Calculated properties

Compound; Symmetry; Theory; Total magnetic moment per formula unit [μB]
KLiBeF4; P63; r2SCAN meta-GGA; 0.00
W2Mn21C6; Fm-3m; r2SCAN meta-GGA; 14.95
Rb2ThB6O12; R-3; r2SCAN+rVV10; 0.00
TaVC; P3m1; r2SCAN meta-GGA; 0.00